| compound | space group | case | method | remark | result |
|---|---|---|---|---|---|
| monoclinic aluminum orthoniobate (001) surface | C2/m, No. 12 | - | the study of adsorption in HSE06 (starting from r2SCAN's structures) | - | ΔE_ads(OH) at the HSE06 level 1.97 eV |
| orthorhombic Pd2 Rh3 Ta3 | Pmmm, No. 47 | - | r2SCAN meta-GGA | - | shortest Ta–Rh distance 2.70 angstrom; shortest Rh–Pd distance 2.76 angstrom |
| orthorhombic As2 La3 O1 | Pnma, No. 62 | - | r2SCAN+rVV10 | - | DOS at E_F 0.53 per eV per atom |
| monoclinic P3 Sr2 U1 | C2/m, No. 12 | - | r2SCAN+rVV10 | - | E_hull 0.0 meV atom⁻¹; cohesive energy 4.74 eV/atom; D_calc 5.30 g cm⁻³; formation energy with SOC -1.331 eV/atom |
| orthorhombic dititanium monoxide | Cmcm, No. 63 | - | r2SCAN meta-GGA | - | DOS at E_F 0.34 per eV per atom |
| orthorhombic Cs2P3(111)/orthorhombic YF3(010) | - | - | r2SCAN+rVV10 with HSE06 band edges | - | valence band offset (film relative to the substrate) 7.51 eV; conduction band offset (film relative to the substrate) -1.41 eV |
| monoclinic Na2 Se4 Sn1 Zr1 | P2/m, No. 10 | - | r2SCAN+rVV10 | - | Fermi-level density of states g(E_F) in the presence of SOC 0.08 per eV per atom |
| monoclinic oxygen | C2/m, No. 12 | - | rVV10 | without LO-TO splitting | ω_max(Γ) 1489 cm^-1 |
| Y2S3 | Pnma | S vacancy, site 4c at 0.27 0.25 0.19 | HSE06 hybrid DFT | further charges may be stable | trap level E_t − E_v (2+/+) 1.37 eV; trap depth E_c − E_t (2+/+) 0.09 eV; trap level E_t − E_v (+/0) 1.43 eV; trap depth E_c − E_t (+/0) 0.02 eV |
| orthorhombic Nb1 V1 W1 | Cmme, No. 67 | - | r2SCAN meta-GGA | - | average Nb Bader charge 0.22 e; average V Bader charge 0.33 e; average W Bader charge -0.55 e |
| monoclinic Ag1 Bi1 O2 | P21/m, No. 11 | - | r2SCAN+rVV10 shifted to the HSE06 gap | - | theoretical onset–gap separation (E_onset − E_gap) 0.66 eV; absorption threshold for vertical transitions at α = 10 μm⁻¹ 3.38 eV; coefficient of direct absorption for 589 nm light 0.00 per μm; maximum theoretical PV efficiency for a 0.5-micrometer-thick absorber (direct absorption only) 4.4 % |
| monoclinic H4 Rb2 Si1 | P21/m, No. 11 | - | r2SCAN meta-GGA | - | E_form -0.18 eV/atom |
| IrTe2Cl | R3m | - | r2SCAN+rVV10 | - | electron effective mass m* 1.10 m₀ |
| triclinic Ir1 Se2 Te1 | P1, No. 1 | - | r2SCAN meta-GGA | - | C11 76.5 GPa; C12 23.6 GPa; C13 32.0 GPa; C22 154 GPa; C23 32.9 GPa; C33 114 GPa |
| triclinic CuCdCl4·4H2O | P-1, No. 2 | - | r2SCAN+rVV10 | - | specific heat at constant volume at 298 K 0.705 J/g·K |
| triclinic C10H9Cl2HgN3 | P-1, No. 2 | - | r2SCAN+rVV10 shifted to the HSE06 gap | - | absorption threshold for vertical transitions at α = 1 μm⁻¹ 3.63 eV; theoretical onset–gap separation (E_onset − E_gap) 0.17 eV; absorption threshold for vertical transitions at α = 10 μm⁻¹ 3.77 eV; coefficient of direct absorption for 589 nm light 0.00 per μm; maximum theoretical PV efficiency for a 0.5-micrometer-thick absorber (direct absorption only) 0.7 % |
| rhombohedral Co7 Mo6 | R-3m, No. 166 | - | r2SCAN meta-GGA | - | energy width ΔE of the hyperbolic window 0.00 eV; mean imaginary part of the interband dielectric function from 800 to 2500 nm 81 |
| AgIn2Sn | P4/mmm | - | r2SCAN meta-GGA | - | occupation n_5s per Sn atom 1.6; E_F-referenced center of mass of the occupied Sn 5s partial DOS -6.40 eV; occupation n_5p per Sn atom 2.2; E_F-referenced center of mass of the occupied Sn 5p partial DOS -3.31 eV |
| rhombohedral Hg1 Mg4 S5 | R3m, No. 160 | - | r2SCAN meta-GGA | - | E_hull 38 meV atom⁻¹; cohesive energy 3.56 eV/atom; D_calc 3.26 g cm⁻³; formation energy with SOC -1.355 eV/atom |
| orthorhombic Ge3 Ir2 Y3 | Cmcm, No. 63 | XPS Ge 3d signal, reference: germanium, in space group 227 | r2SCAN meta-GGA | - | Fermi-referenced E_B 28.49 eV; shift in binding energy -0.87 eV; initial-state contribution to the core-level shift -0.57 eV; final-state contribution to the core-level shift -0.29 eV |
| monoclinic C14H10CdO6 | P2/c, No. 13 | - | r2SCAN+rVV10 | - | electron effective mass m* 3.40 m₀ |
| hexagonal Ba2 Bi3 Sr3 | P63/mcm, No. 193 | - | r2SCAN+rVV10 | - | magnetic polarization J 0.032 T; degree of spin polarisation at the Fermi energy -4 % |
| tetragonal Be1 Te4 Zn3 | I-42m, No. 121 | temperature: 300, mass of: Be, mass: 65.4 | Boltzmann equation in r2SCAN+rVV10, with Be's mass set to 65.4 | - | relative coherence contribution to the lattice thermal conductivity at room temperature (BTE, r2SCAN, one element's mass changed) 0.85 %; relative weight of four-phonon processes in the scattering of heat-conducting phonons at room temperature after changing the mass of one atomic species (r2SCAN Boltzmann transport) 14.8 %; Λ_50 at room temperature (phonon BTE, r2SCAN, mass of one element changed) 260.4 nm; κ_ph,a (300 K, r2SCAN BTE, modified mass for one atomic species) 16.05 W/(m·K); phonon thermal conductivity along the b axis at room temperature from r²SCAN Boltzmann transport calculations with the mass of one atomic species modified 16.05 W/(m·K); κ_L along c at room temperature (r2SCAN BTE, mass of one atomic species changed) 15.19 W/(m·K) |
| Sc3Cu4Si4 | C2/m | neutral Si vacancy (3-fold site), 33-atom cell | DFT-LDA | - | density of electronic states g(E) within roughly 0.4 eV on either side of the Fermi level 0.368 states/eV per atom |
| monoclinic Se6 Sn2 Ti1 | C2/m, No. 12 | - | r2SCAN+rVV10 | - | average Ti Bader charge 1.77 e; average Sn Bader charge 1.38 e; average Se Bader charge -0.76 e |
| monoclinic Bi1 Sc1 Se3 | P21/m, No. 11 | - | r2SCAN+rVV10 | - | C11 71.3 GPa; C12 25.4 GPa; C13 25.2 GPa; C22 87.9 GPa; C23 21.9 GPa; C33 66.3 GPa |
| hafnium zirconate | Pc, No. 7 | complex formed by a substitutional Sr impurity at the Hf site and a substitutional Y impurity at the Hf site, modeled as an ordered alloy | r2SCAN meta-GGA | the host may rearrange around Sr_Hf–Y_Hf(+1); the host may rearrange around Sr_Hf(+1) | binding energy for (Sr_{Hf}-Y_{Hf})[+] from Sr_{Hf}[+] + Y_{Hf}[0] (positive means attraction) 0.37 eV |
| rhombohedral lanthanum titanium trioxide | R-3c, No. 167 | - | LDA+U | - | density of electronic states g(E) within roughly 0.4 eV on either side of the Fermi level 0.521 states/eV per atom |
| Na2BePbP2 | P3m1 | -2% biaxial strain in the (0001) plane | r2SCAN meta-GGA | - | V/N 21.1 Å^3/atom |
| hexagonal silver monofluoride | P63/mmc, No. 194 | -1.2% (0001) biaxial strain | r2SCAN meta-GGA | - | perpendicular strain ε_⊥ along the (0001) normal 1.252 % |
| tetragonal sodium cerium double molybdate | I-4, No. 82 | - | r2SCAN+U | - | μ_Ce 0.95 μ_B |
| wurtzite aluminium nitride | P63mc, No. 186 | complex formed by a substitutional Li impurity at the Al site and a substitutional Zn impurity at the Al site | HSE06 hybrid DFT | - | net magnetic moment of the defect with charge -1 2 μ_B; net magnetic moment of the defect with charge -2 1 μ_B; net magnetic moment of the defect with charge -3 0 μ_B |